DFT results

[DFT-r2SCAN] LaAu (space group Cmcm), (001) surface, ending in LaAu over LaAu: direction-averaged surface stress (tensile positive) = 1.0 N/m
[DFT-r2SCAN] (311) cubic ordered W0.25Mo0.75 surface (space group Fm-3m): surface formation energy = 3.5 J/m^2
[r2SCAN+rVV10 shifted to the HSE06 gap] RbAs (space group P212121): calculated onset–gap separation (E_onset − E_gap) = 0.02 eV, photon energy at which the direct absorption coefficient reaches 10 μm⁻¹ = 1.83 eV, direct-transition absorption coefficient α(589 nm) = 9.7 per μm, ideal solar cell efficiency η (thickness L = 0.5 μm, direct absorption) = 32.3 %
[DFT-r2SCAN] MgF2 (space group Pbcn), (010) surface: surface formation energy = 0.9 J/m^2
[rigid-ion Morse (force field)] beta-aluminum titanate, +1.2% equibiaxial strain in (001) (remark: doubtful: it relaxed to a cell whose proportions differ from the given one's by over 8%): strain energy per atom = 3.548 meV atom⁻¹, average in-plane stress (tensile positive) = 4.575 GPa
[r2SCAN+rVV10] non-crystalline Sb11Te50Se39 (at.%) (remark: a learned potential made the glass): density = 5.39 g/cm^3
[r2SCAN+rVV10] Pm-3n V3Sn(100) covered by Pm-3m ErMg(100): interface separation energy = 2.86 J/m^2, d_min (film–substrate) = 2.64 Å, work function difference (ErMg minus V3Sn) = -0.63 eV
[r2SCAN + spin-orbit coupling] orthorhombic CsLi2Cl3 (space group Pbcn), electron transport: thermoelectric power at 900 K and a carrier density of 1e+18 cm⁻³ = -527 μV/K, thermoelectric power at 900 K and a carrier density of 1e+19 cm⁻³ = -331 μV/K, thermoelectric power at 900 K and a carrier density of 1e+20 cm⁻³ = -151 μV/K
[r2SCAN+rVV10 shifted to the HSE06 gap] Rb3IrO2 (space group Pnnm): calculated onset–gap separation (E_onset − E_gap) = 0.06 eV, photon energy at which the direct absorption coefficient reaches 10 μm⁻¹ = 3.41 eV, direct-transition absorption coefficient α(589 nm) = 0.00 per μm, ideal solar cell efficiency η (thickness L = 0.5 μm, direct absorption) = 7.3 %
[DFT-r2SCAN] tetragonal Sc5RuGa4 (space group P4/mmm): interband ε2 at 3 eV = 17, interband ε2 at 5 eV = 9.9
[DFT-r2SCAN] rhombohedral ordered CaSe0.5S0.5 (space group R-3m), at T = 300 K: κL ∥ a (within one 100 nm grain) = 7.0 W/m-K, b-axis lattice thermal conductivity of a single 100 nm grain = 7.0 W/m-K, c-axis lattice thermal conductivity of a single 100 nm grain = 6.4 W/m-K
[PET-OMat-S (machine-learned potential)] monoclinic BaMnSO (space group P2_1/m), +2% equibiaxial strain in (010): highest Gamma-point phonon wavenumber of the calculated cell = 590.1 cm⁻¹, strain energy per atom = 6.557 meV atom⁻¹, average in-plane stress (tensile positive) = 2.323 GPa
[DFT-PBEsol] monoclinic K2Na2ZrS3Se (space group Cm): bulk modulus B0 = 16 GPa
[MPB, on r2SCAN with the gap of HSE06] CaSiN2 (space group I-42d): minimum wavelength for anomalous GVD in a waveguide = 573 nm
[r2SCAN+rVV10, for the best-conducting or the mean polarisation] 413 MAX phase AlTi4N3 (remark: above a zero of ε1 at 1.25 eV that is too damped to count): lowest plasmon resonance energy (max-conductivity or avg. polarization) = 13.62 eV
[DFT-r2SCAN] monoclinic Ba2TaN3 (space group C2/c): electron–LO-phonon coupling constant αe = 2.26, electron polaron binding energy = 89 meV, polaronic electron mass = 1.3 m_e, average ħω_LO = 38 meV